DFT results

- Zn₃V₂O₈ (Cmce), lead incorporated on the vanadium sublattice (Pb_V), 1 in 4: PBEsol (remark: doubtful: the moment doesn't fit the electron count, so bands are partly filled on this k-mesh) total spin magnetic moment of the cell 0.533 Bohr magnetons, maximum spin magnetic moment on a single atom 0.122 Bohr magnetons
- BaSrZrO₄ (I4mm): r2SCAN NLO coefficient d_powder 0.51 pm/V, largest nonlinear optical coefficient d with fundamental and second harmonic polarised in the same direction 1.15 pm/V, nonlinear optical Miller delta δM 0.018 pm/V